| Formula | Space group | Method | Result |
|---|---|---|---|
| orthorhombic PaFr$_3$Se$_4$ | Cmmm, no. 65 | r²SCAN+rVV10 | electron density of states mass 10 m_e; effective density of conduction states at 300 K 8.3e+20 per cm³; distance to the next conduction band 0.00 eV; hole mass 1.0 m_e; hole density of states mass 1.1 m_e; effective density of valence states at 300 K 3e+19 per cm³ |
| trigonal Cr$_2$GaKO$_8$ | P-3, no. 147 | DFT (r2SCAN) | electron density of states mass 3.6 m_e; effective density of conduction states at 300 K 1.7e+20 per cm³; distance to the next conduction band 0.27 eV; hole mass 3.7 m_e; hole density of states mass 13 m_e; effective density of valence states at 300 K 1.1e+21 per cm³ |
| trigonal TcMnBaO$_6$ | P312, no. 149 | r²SCAN+U | electron density of states mass 8.1 m_e; effective density of conduction states at 300 K 5.8e+20 per cm³; distance to the next conduction band of its spin 0.00 eV; hole mass 42 m_e; hole density of states mass 28 m_e; effective density of valence states at 300 K 3.7e+21 per cm³ |
| tetragonal CsSH | I4/m, no. 87 | r²SCAN+rVV10 | electron density of states mass 0.70 m_e; effective density of conduction states at 300 K 1.5e+19 per cm³; distance to the next conduction band 0.17 eV; hole mass 1.5 m_e; hole density of states mass 1.8 m_e; effective density of valence states at 300 K 5.9e+19 per cm³ |